According to OFR2, ZrYF6 (No. 225) (uniaxial strain ∥ [110]: +1.5%, transverse dimensions constant) has a DOS within ~0.2 eV of E_F of 0.992 states/eV per atom.